compound; space group; functional; vib. entropy (50 K) [J/(mol K)]; vib. entropy (100 K) [J/(mol K)]; vib. entropy (200 K) [J/(mol K)]; vib. entropy (298 K) [J/(mol K)]; vib. entropy (600 K) [J/(mol K)]; vib. entropy (1000 K) [J/(mol K)]
Cu3TaTe2S2; Cmm2; r2SCAN meta-GGA; 39.2; 107.2; 214.4; 286.4; 420.8; 521.6